DFT results

| compound | space group | functional | result |
|---|---|---|---|
| C₁₂H₁₅Cl₂CoN₄O | #2 | r²SCAN+rVV10 | volume of the unit cell (70 atoms) 698.6 Å³; volume per atom 9.980 Å³ |
| MgCu₂ | #194 | PET-OMat-S (machine-learned potential) | volume of the unit cell 172.3 Å³; number of atoms in the cell 12; volume per atom 14.36 Å³ |
| PtPdAl₂ | #225 | EAM (force field) | unit cell volume 247.4 Å³; number of atoms in the cell 16 |
| B19 TiAu | - | AM05 | unit-cell volume 64.56 Å³; number of atoms in the cell 4 |
| Hf₃Zr₂CrN₆ | #10 | PET-OMat-S (machine-learned potential) | conventional cell volume 136.6 Å³; number of formula units Z 1; volume per atom 11.38 Å³ |
| SrAu2GeO4 | I222 | PET-MAD-S 1.6 (machine-learned potential) | cell volume V (Z = 2) 268.9 Å³ |
| GaTi₃N₂ | #194 | OFR2 | unit cell volume (12 atoms) 139.4 Å³ |
| Sc4HfGeSi2O14 | Cm | DFT (PBEsol) | volume of the unit cell 546.4 Å³; number of atoms in the cell 44; volume per atom 12.42 Å³ |
| monoclinic InSe | C2/m | PBE+D3(BJ) | cell volume 206.5 Å³; number of atoms in the cell 8 |
| boron suboxide | #166 | PET-OMat-S+D3(BJ) (machine-learned potential) | unit-cell volume (hexagonal axes, 42 atoms) 304.5 Å³ |
| Pd₂AgSn | #225 | DFT (r2SCAN) | cell volume V 268.4 Å³; number of atoms in the cell 16 |
| B₄SbAs₃ | #215 | DFT (PBEsol) | unit-cell volume 119.0 Å³; number of formula units Z 1; volume per atom 14.88 Å³ |